Pt5PdS12 (C2/m) (+0.8% uniaxial strain along [100]) was studied in r²SCAN+D3(BJ), where its average electron effective mass equals 0.33 m_0.

MgSc2O4 (R3m) was studied in DFT-r2SCAN, where its average electron effective mass equals 1.00 m_0.

KAl3Si3O10(OH)2 (Cc) was studied in DFT-r2SCAN, where its average electron effective mass equals 0.50 m_0.

Within DFT-r2SCAN, ordered In0.6Ga0.4P0.8As0.2 (I-4m2) (at 1.5 GPa) is found to have an average electron effective mass of 0.09 m_0.

Within r²SCAN+rVV10, PbSn3Te4 (Cmmm) is found to have an average electron effective mass of 0.18 m_0.

C10H10Li2O8S2 (P2_1/c) was studied in r²SCAN+rVV10, where its average electron effective mass equals 5.40 m_0.

Within DFT-r2SCAN, Ba3VO6 (Cmc21) is found to have an average electron effective mass of 0.98 m_0.

MnVCl4 (Imma) was studied in r²SCAN+U, where its average electron effective mass equals 2.40 m_0.